| Compound | Space group | Functional | Remark | Result |
|---|---|---|---|---|
| Ca$_2$Au$_3$ | P4/mbm, tetragonal | r2SCAN | elastically unstable | volumetric mass density 9.61 g/cm³ |
| a-Al–Si–Ti–O (23 at.% Al, 7.8 at.% Si, 6.3 at.% Ti and 62.8 at.% O) | - | r²SCAN+rVV10 | a learned potential made the glass | gravimetric density 3.132 g/cm³; Young's modulus of elasticity 128 GPa; average cation CN 4.59; bond length averaged over all bonds 1.801 Å; formation energy relative to the pure elements -3.15 eV per atom |
| ErFeSi | P4/nmm, tetragonal | r2SCAN | - | volumetric mass density 7.81 g/cm³; energy relative to the most stable decomposition products 33 meV per atom; D(E$_F$) 0.33 per eV per atom |
| MnMoN$_2$ | Pbcm, orthorhombic | r2SCAN | - | volumetric mass density 7.39 g/cm³; energy relative to the most stable decomposition products 11 meV per atom; cohesive energy 5.24 eV per atom |
| Ba$_2$N | R$\bar{3}$m, rhombohedral | r2SCAN | - | volumetric mass density 4.49 g/cm³; cohesive energy 3.54 eV per atom; D(E$_F$) 0.589 per eV per atom |
| amorphous Mo42Cu36Al22 | - | r2SCAN | a learned potential made the glass; the alloy has partly unmixed | specific mass 8.05 g/cm³ |
| RbKLi$_2$Mn$_4$As$_4$ | P4/nmm, tetragonal | r2SCAN | - | volumetric mass density 4.15 g/cm³; energy relative to the most stable decomposition products 4 meV per atom; cohesive energy 3.12 eV per atom |
| ScFeAl | Imma, orthorhombic | r2SCAN | - | volumetric mass density 4.37 g/cm³; energy relative to the most stable decomposition products 4 meV per atom; cohesive energy 4.46 eV per atom; D(E$_F$) 0.69 per eV per atom |
| Mg2ZnTe3 | P-3m1 | PBEsol | - | volumetric mass density 5.545 g/cm³; mean nearest-neighbour (NN) spacing 2.896 Å; unit-cell edge length a 4.112 Å; c-axis length 10.16 Å; mean distance d$_{avg}$ of the 6 nearest atoms from the Te site 2.917 Å |
| In3Rh4Sb3Te6 | R3 | r²SCAN+rVV10 | - | volumetric mass density 7.62 g/cm³; energy relative to the most stable decomposition products 67 meV per atom; cohesive energy 3.87 eV per atom |
| LaAu$_3$Zn$_5$ | P4/nmm, tetragonal | r2SCAN | - | volumetric mass density 10.77 g/cm³; energy relative to the most stable decomposition products 62 meV per atom; cohesive energy 2.80 eV per atom; D(E$_F$) 0.43 per eV per atom |
| Ca$_3$Bi$_2$O | Cmcm, orthorhombic | r²SCAN+rVV10 | - | volumetric mass density 5.83 g/cm³; energy relative to the most stable decomposition products 38 meV per atom; cohesive energy 4.12 eV per atom; D(E$_F$) 0.13 per eV per atom |
| Sr$_2$Co(SeO$_3$)$_3$ | P$\bar{1}$, triclinic | r²SCAN+U | - | volumetric mass density 4.49 g/cm³; energy relative to the most stable decomposition products -8 meV per atom |
| P$_2$TeS$_8$ | C2/m, monoclinic | r²SCAN+rVV10 | - | volumetric mass density 2.56 g/cm³ |
| Zr$_3$TiFe$_8$ | R3m, rhombohedral | r2SCAN | - | volumetric mass density 7.32 g/cm³; energy relative to the most stable decomposition products 2 meV per atom; cohesive energy 5.13 eV per atom; D(E$_F$) 0.61 per eV per atom |
| Rb$_2$SiO$_3$ | Cmcm, orthorhombic | r2SCAN | - | volumetric mass density 3.72 g/cm³; cohesive energy 4.92 eV per atom |